Simulation summary

SnF₃ in P4₂/mcm by r2SCAN => ΔE_hull 25 meV/atom, atomisation energy per atom 4.05 eV per atom, calculated density 4.96 g/cm3, formation energy with SOC -2.571 eV per atom
NiMgBr₄ in R3̄m by r2SCAN+U+rVV10 => ΔE_hull 8 meV/atom, calculated density 4.45 g/cm3
NaLiCe2S4 in Imma by r2SCAN => ΔE_hull 35 meV/atom, atomisation energy per atom 4.86 eV per atom, calculated density 3.77 g/cm3
lovozerite-type ZrNa₈Si₆O₁₈ by r2SCAN => ΔE_hull 0.0 meV/atom, atomisation energy per atom 5.60 eV per atom, calculated density 3.01 g/cm3
NpCeSr₂As₄ in P2/m by r2SCAN+rVV10 => ΔE_hull 2 meV/atom, atomisation energy per atom 4.60 eV per atom, calculated density 6.30 g/cm3, formation energy with SOC -1.428 eV per atom
SrCaZnAs2 in Cmc21 by r2SCAN+rVV10 => ΔE_hull 0.0 meV/atom, atomisation energy per atom 3.58 eV per atom, calculated density 4.61 g/cm3
CaSbF6 in R-3 by r2SCAN => ΔE_hull 155 meV/atom, atomisation energy per atom 4.25 eV per atom, calculated density 3.27 g/cm3, formation energy with SOC -3.004 eV per atom
yellow-phase SnRbI₃ in Pnma by r2SCAN+rVV10 => ΔE_hull 0.0 meV/atom, atomisation energy per atom 2.76 eV per atom, calculated density 4.71 g/cm3, formation energy with SOC -1.011 eV per atom
SnNiGdLi in F4̄3m by r2SCAN => ΔE_hull 0.0 meV/atom, atomisation energy per atom 3.95 eV per atom, calculated density 8.02 g/cm3, formation energy with SOC -0.574 eV per atom
Zr2FeNiSb2 in I-42d by r2SCAN => ΔE_hull 0.0 meV/atom, atomisation energy per atom 4.98 eV per atom, calculated density 7.95 g/cm3, formation energy with SOC -0.679 eV per atom
InK₄Br₄Cl in I4/m by r2SCAN+rVV10 => ΔE_hull 24 meV/atom, atomisation energy per atom 3.13 eV per atom, calculated density 3.04 g/cm3
ordered NaAlSe₁.₅S₀.₅ in C2 by r2SCAN+rVV10 => ΔE_hull 6 meV/atom, atomisation energy per atom 3.88 eV per atom, calculated density 3.10 g/cm3